monoclinic CoNi3Si8 (space group C2/m); vdW-DF-C09; unit-cell volume (24 atoms) 314.3 Å³; volume per atom 13.10 Å³
rhombohedral InAl3As2Sb2 (space group R3m); HSE06; conventional cell volume (hexagonal axes) 659.2 Å³; number of formula units Z 3; volume per atom 27.47 Å³
cubic Fe2TiGa (space group Fm-3m); revTPSS; unit-cell volume (16 atoms) 190.6 Å³
monoclinic Ti7Ge (space group C2/m); r²SCAN; volume of the unit cell (96 atoms) 1629 Å³
tetragonal InSbTe2 (space group P4/mmm); GGA-PBEsol; cell volume V (Z = 1) 119.6 Å³; volume per atom 29.90 Å³
tetragonal NbNi2Mg (space group P4/mmm); SCAN; conventional cell volume (Z = 1) 58.98 Å³
tetragonal W2Ir3RhAl2 (space group I4mm); PET-MAD-S 1.6 (machine-learned potential); volume of the unit cell 227.0 Å³; number of atoms in the cell 16
CaPdPt2 (space group R-3m); r²SCAN; unit-cell volume (hexagonal axes, Z = 9) 658.8 Å³
trigonal BaTiAs2O8 (space group P-3); LDA; volume of the unit cell (Z = 1) 164.7 Å³; volume per atom 13.73 Å³
tetragonal Mg3AgZn2 (space group P4/mmm); PET-MAD-S 1.6 (machine-learned potential); cell volume 104.5 Å³; number of formula units Z 1
triclinic As2I4 (space group P-1); r²SCAN; cell volume (6 atoms) 251.2 Å³
Cd2HgSSe2 (space group P-3m1); GGA-PBEsol; unit cell volume (6 atoms) 130.3 Å³
orthorhombic Ag3In5Sn3Sb (space group Amm2); LDA; unit cell volume (24 atoms) 601.7 Å³
YAu2InAl (space group P4/nmm); LAK; volume of the conventional unit cell 222.0 Å³; number of formula units Z 2
cubic NaCdGa2 (space group Fm-3m); MACE-MPA-0 (machine-learned potential); unit-cell volume (16 atoms) 346.5 Å³; volume per atom 21.66 Å³
orthorhombic MgZnAgF5 (space group Cmc21); GGA-PBEsol; unit cell volume 406.8 Å³; number of formula units Z 4
rhombohedral ScSbTe3 (space group R3m); r2SCAN+rVV10; unit-cell volume (hexagonal axes) 469.5 Å³; number of atoms in the cell 15; volume per atom 31.30 Å³
GaAl2NAs2 (space group P3m1); r2SCAN+rVV10; unit cell volume (Z = 1) 109.8 Å³
rhombohedral ZnTiF6 (space group R-3); PET-OMat-S (machine-learned potential); volume of the conventional unit cell (hexagonal axes, Z = 3) 347.4 Å³
hexagonal HfZrCS (space group P63mc); r²SCAN; unit cell volume 121.5 Å³; number of formula units Z 2
monoclinic K2NaZnB5O10 (space group C2/c); r²SCAN; volume of the conventional unit cell 1964 Å³; number of atoms in the cell 152
Hf8Fe11Co4Zn (space group C2/m); r²SCAN; volume of the conventional unit cell (Z = 2) 690.2 Å³
monoclinic AlHF2 (space group C2/c); r2SCAN+rVV10; unit-cell volume 158.7 Å³; number of atoms in the cell 16; volume per atom 9.920 Å³
monoclinic WAlO4 (space group C2/m); PET-OMat-S+D3(BJ) (machine-learned potential) (remark: doubtful); cell volume V (24 atoms) 249.6 Å³; volume per atom 10.40 Å³